Formula, Space group, Case, Functional, Remark, Result, experimental value
AlBN₂, P3m1, -, r2SCAN, -, "lowest zone-centre optic mode frequency (negative when imaginary) 318.2 1/cm; average κL at 300 K 23.68 W/(m·K); lattice contribution to the thermal conductivity normal to the c axis at 300 K 17.46 W/(m·K); κL along the c axis at 300 K 36.11 W/(m·K); κl,avg (300 K, no isotope scattering) 23.83 W/(m·K)", -
vanadium dioxide, C2/c, -, r²SCAN+U, -, electron effective mass along an axis tilted 7 degrees from [101] 2.4 m0; electron m* (∥ b) 4.0 m0; electron effective mass in a direction tilted 21 degrees from the a axis 12 m0, -
CaPtO3, Cmcm, -, r2SCAN, -, average Bader volume of Ca 10.7 Å^3; average Bader volume of Pt 12.7 Å^3; average Bader volume of O 11.2 Å^3, -
baddeleyite (zirconia), -, Sc_Zr-Y_Zr pair, r2SCAN, the host may rearrange around Sc_Zr–Y_Zr(0), metastable trap level Et − Ev (0/-) 0.83 eV, -
C₇H₅AlCl₂O₂, P-1, -, r²SCAN+rVV10 shifted to the HSE06 gap, -, refractive index extrapolated to infinite wavelength 1.72; electronic part of the relative permittivity (εel) 2.97; refractive index n (λ = 589 nm) 1.77; optical anisotropy Δn in the long-wavelength limit 0.294; birefringence value (Δn) at λ = 589 nm 0.350; Abbe number 20, -
AlFeCoO₄, P4₁, -, HSE06, -, maximum magnitude of the atomic-sphere moment μ(Fe) 3.84 Bohr magnetons; maximum magnitude of the atomic-sphere moment μ(Co) 2.54 Bohr magnetons, -
Cu₅Mg₃, P4/mmm, -, r2SCAN, -, Cu 3d partial density of states at the Fermi level per eV per Cu atom 0.068, -
TaFrB₂O₆, Pmn2₁, -, r2SCAN, -, bulk-to-shear modulus ratio 3.10; speed of longitudinal sound waves 5.08 km/s; shear sound velocity 2.42 km/s; average acoustic velocity 2.72 km/s; characteristic Debye temperature Θ 330 K; minimum lattice thermal conductivity 0.92 W/(m·K), -
ditantalum nitride, P-31m, uniaxial strain ∥ [1-100]: -1.2%, optPBE-vdW, -, calculated band gap 0.0 eV, "unstrained Ta2N (phase not stated): band gap = 0 eV (metallic, no gap)"
Au₂WNb₂, I4/mmm, -, HSE06, -, lowest zone-centre optic mode frequency (negative when imaginary) 105.7 1/cm, -
InMgSc₂, Fm-3m, -, r2SCAN, -, volume scaling exponent of the magnetic moment 2.02; incompressibility K 64.0 GPa, -
double perovskite MnNiDy₂O₆, -, -, r²SCAN+U, -, total magnetic moment without the 4f contribution 5 μB per formula unit; non-4f contribution to the magnetisation 0.54 T, -
"Pm-3n V3Sn(110) on P4/mbm Nb3Si2(110), fit 2", -, -, r²SCAN+rVV10, -, interfacial work of separation 5.32 J m⁻²; shortest nearest-neighbour distance across the interface 2.39 Å; CPD -0.772 eV, -
HfCu₂Se₃, C2/m, -, r2SCAN, -, electronic part of the relative permittivity at the r²SCAN level 9.88, -
C12H20MnN6O8S2, C2/m, -, r²SCAN + SOC, -, magnetic polarization J (spin only) 0.11 T, -
Sn₆As₂TeS₃, C2/m, -, r²SCAN+rVV10, -, volume 25 Å3/atom, -
Al₀.₉₆₉B₀.₀₃₁As, F-43m, random solid solution, r2SCAN, -, mixing energy 16.9 meV/atom; interaction parameter Ω 1.136 eV per shared site; crystal density 3.73 g cm⁻³; relative volume of mixing ΔV_mix/V_Vegard 0.0 %, -
RhZrSi, Pnma, -, r2SCAN, -, ωp 3.1 eV; Fermi-surface rms of the electron group velocity 0.31 ×10⁶ m/s; electron–phonon coupling-weighted log-average phonon energy ħω_log 19 meV; ħω̄_2 23 meV; λ⟨ω²⟩ 300 meV²; phonon energy at which the cumulative electron-phonon coupling λ(ω) reaches half its total 18 meV, -
Co₄BaN₂, P1, -, r2SCAN, -, crystal density 6.58 g cm⁻³; formation energy with respect to competing phases 172 meV/atom; cohesive energy 4.48 eV atom⁻¹; density of states at the Fermi energy 0.56 per eV per atom, -
TcPbTl₂Cl₈, P-1, -, r²SCAN+rVV10 shifted to the HSE06 gap, -, real part of the refractive index at 589 nm with the electric field 34° off the a axis 2.18; refractive index for 589 nm light polarised at an angle of 33° to the b-axis 2.43; RI at 589 nm (27° from the c axis) 2.45, -
BiMgBa₂Sb (0 2 1), Cmc2₁, "outermost layer a half layer of Ba, subsurface a half layer of BaSb and BaBi and, on the other side, outermost layer a half layer of BaSb, subsurface a half layer of Ba and Sb", r²SCAN+rVV10, -, average surface energy 0.69 J m⁻²; isotropic part of the mean tensile surface stress 0.0 N/m, -
CoV₃Hf₂, P6₃/mmc, -, r2SCAN, -, calculated band gap 0.0 eV, -
AlSc₂N₃, I4/mmm, "+2.25% [001] uniaxial strain, lateral dimensions fixed", GW (G0W0 from r²SCAN), -, calculated band gap 1.5 eV, -
USiS, P4/nmm, (001)-plane biaxial strain: +2.4%, LDA (VWN), -, net magnetic moment μ 0.5 Bohr magnetons per atom, -